Computed values

When a-SiO₂ with a Cd₃Bi metal gate is calculated with DFT (r2SCAN) (remark: a learned potential made the glass), the effective metal work function is 3.927 eV, the vacuum WF of the gate electrode with the dielectric removed is 4.080 eV and the unrelaxed W_sep is 0.048 J/m2.
When Ir3Nb on amorphous Al2O3 is calculated with DFT (r2SCAN) (remark: a learned potential made the glass; this method failed a lab check: effective work function on HfO₂), the effective metal work function is 4.437 eV.
We ran DFT (r2SCAN) on Fe3Rh on amorphous ZrO2 (remark: a learned potential made the glass; this method failed a lab check: effective work function on HfO₂) and found that its effective metal work function is 4.399 eV.
We ran DFT (r2SCAN) on crystalline Mo3Au on amorphous ZrO2 with 4.5 O/nm² between them (remark: a learned potential made the glass; this method failed its lab check) and found that its effective metal work function is 4.622 eV.
When crystalline NbTiN2 on amorphous Al2O3 with 7 O/nm² between them is calculated with DFT (r2SCAN) (remark: a learned potential made the glass; this method failed its lab check), the effective metal work function is 5.544 eV.
We ran DFT (r2SCAN) on a-HfO₂ with a crystalline Nb₃ZrN₄ metal gate, with 2 interfacial O atoms per nm² (remark: a learned potential made the glass; this method failed its lab check) and found that its effective metal work function is 4.359 eV.
We ran DFT (r2SCAN) on a-HfO₂ with a crystalline Ni₃Tc metal gate, with 4.5 interfacial O atoms per nm² (remark: a learned potential made the glass; this method failed its lab check) and found that its effective metal work function is 5.141 eV.